Calculated properties

With r2SCAN+rVV10, we obtain for La₂SrTe₃ (P-3m1) a hull distance of 15 meV/atom, a cohesive energy E_c of 4.88 eV per atom, a D(E_F) of 0.44 per eV per atom, an unenhanced Sommerfeld coefficient γ of 6.24 mJ/(mol K²), a density of 5.96 g/cm^3 and a formation enthalpy with spin-orbit coupling of -1.886 eV per atom. With r2SCAN, we obtain for Zn₃MgY₄ (Pmmm) a hull distance of 16 meV/atom, a cohesive energy E_c of 3.13 eV per atom, a D(E_F) of 0.96 per eV per atom, an unenhanced Sommerfeld coefficient γ of 18.16 mJ/(mol K²) and a density of 5.03 g/cm^3. Calculations on RbCdS₂O₈ (P-3) with r2SCAN yield a hull distance of 82 meV/atom, a cohesive energy E_c of 4.05 eV per atom, a D(E_F) of 0.68 per eV per atom, an unenhanced Sommerfeld coefficient γ of 19.3 mJ/(mol K²) and a density of 3.52 g/cm^3. Calculations on Au₃Ca₇ (P6₃mc) with r2SCAN yield a hull distance of 2 meV/atom, a cohesive energy E_c of 3.08 eV per atom, a D(E_F) of 0.64 per eV per atom, an unenhanced Sommerfeld coefficient γ of 15.1 mJ/(mol K²), a density of 4.64 g/cm^3 and a formation enthalpy with spin-orbit coupling of -0.601 eV per atom. With r2SCAN, we obtain for ZnCu₂Pd₉ (P4/mmm) a hull distance of 19 meV/atom, a cohesive energy E_c of 4.00 eV per atom, a D(E_F) of 1.01 per eV per atom, an unenhanced Sommerfeld coefficient γ of 28.7 mJ/(mol K²) and a density of 11.17 g/cm^3. Calculations on In₂MnSbSe₆ (C2/c) with r2SCAN+rVV10 yield a hull distance of 89 meV/atom, a cohesive energy E_c of 3.30 eV per atom, a D(E_F) of 0.30 per eV per atom, an unenhanced Sommerfeld coefficient γ of 7.0 mJ/(mol K²), a density of 5.49 g/cm^3 and a formation enthalpy with spin-orbit coupling of -0.522 eV per atom. Calculations on DyNi2P2 (I4/mmm) with r2SCAN yield a hull distance of 0.0 meV/atom, a D(E_F) of 0.30 per eV per atom, an unenhanced Sommerfeld coefficient γ of 3.55 mJ/(mol K²) and a density of 8.20 g/cm^3. With r2SCAN+rVV10, we obtain for Bi₂Zn₂Ba₃Sb₂ (C2/m) a hull distance of 29 meV/atom, a cohesive energy E_c of 3.16 eV per atom, a D(E_F) of 0.16 per eV per atom, an unenhanced Sommerfeld coefficient γ of 3.51 mJ/(mol K²), a density of 6.54 g/cm^3 and a formation enthalpy with spin-orbit coupling of -0.849 eV per atom.